DFT results

Tl₂YLaTe₃S (Pm, #6)
functional: DFT-r2SCAN
cell volume: 279.1 Å³
number of formula units Z: 1
volume per atom: 34.89 Å³

BiAl2S4 (P4/nnc)
functional: DFT-r2SCAN
cell volume: 693.8 Å³
number of formula units Z: 4
volume per atom: 24.78 Å³

InCuTe₂ (I-42d, #122)
functional: CHGNet 0.3.0 (machine-learned potential)
cell volume (16 atoms): 498.8 Å³

AlScO₃ (I4/mcm, #140)
functional: DFT (LDA)
cell volume (Z = 4): 179.7 Å³

AuCuY₂ (Fm-3m, #225)
functional: DFT-PBEsol
cell volume: 341.1 Å³
number of atoms in the cell: 16
volume per atom: 21.32 Å³

GaPtTiSc (P4mm, #99)
functional: DFT-HSE06
cell volume (4 atoms): 66.52 Å³

ZrHf₆ThO₁₆ (P-42m, #111)
functional: DFT-r2SCAN
cell volume: 353.0 Å³
number of formula units Z: 1
volume per atom: 14.71 Å³

PtMoTi₂ (Fm-3m, #225)
functional: EAM (force field)
cell volume: 265.3 Å³
number of formula units Z: 4
volume per atom: 16.58 Å³

SnMg₄CsSb₂ (P4/mmm, #123)
functional: DFT-r2SCAN
cell volume: 256.0 Å³
number of formula units Z: 1
volume per atom: 32.00 Å³

AlRe3 (Fm-3m)
functional: PET-OMAD-S (machine-learned potential)
cell volume: 227.8 Å³
number of atoms in the cell: 16

BiAu₂Ba₄P (Pmmm, #47)
functional: MACE-MPA-0 (machine-learned potential)
cell volume (8 atoms): 275.0 Å³

Mg₅STe₄ (I-4m2, #119)
functional: DFT-r2SCAN
cell volume (20 atoms): 624.0 Å³
volume per atom: 31.20 Å³

SnAg₂Pd₃ (P2/m, #10)
functional: DFT-r2SCAN
cell volume (6 atoms): 99.15 Å³
volume per atom: 16.53 Å³

HgSbAs (P3m1, #156)
functional: r²SCAN+D4
cell volume: 78.19 Å³
number of atoms in the cell: 3

Ni₂Co₂GeSi₃ (Pm, #6)
functional: vdW-DF
cell volume: 104.8 Å³
number of atoms in the cell: 8
volume per atom: 13.10 Å³

rock-salt CaSe
functional: DFT-r2SCAN
cell volume: 209.0 Å³
number of formula units Z: 4
volume per atom: 26.13 Å³

V₂CaO₄ (Fddd, #70)
functional: r²SCAN+U
cell volume (Z = 8): 672.6 Å³
volume per atom: 12.01 Å³

AlWTa₂ (P4/mmm, #123)
functional: DFT-r2SCAN
cell volume: 67.12 Å³
number of formula units Z: 1
volume per atom: 16.78 Å³

VTi₂C₃ (Immm, #71)
functional: DFT-HSE06
cell volume: 113.9 Å³
number of formula units Z: 2
volume per atom: 9.488 Å³

Sn₂CdO₅ (Cmcm, #63)
functional: DFT-HSE06
cell volume (32 atoms): 447.7 Å³

FeVSb (F-43m, #216)
functional: DFT (LDA)
cell volume: 184.9 Å³
number of formula units Z: 4
volume per atom: 15.40 Å³

Mn₃SrO₄ (C2/c, #15)
functional: r²SCAN+U
cell volume: 1775 Å³
number of atoms in the cell: 128

Zn₂Au₄Y₃La₃ (I4/mmm, #139)
functional: DFT-r2SCAN
cell volume (Z = 2): 596.9 Å³
volume per atom: 24.87 Å³

CdPd₃ (I4/mmm, #139)
functional: DFT-r2SCAN
cell volume (8 atoms): 127.0 Å³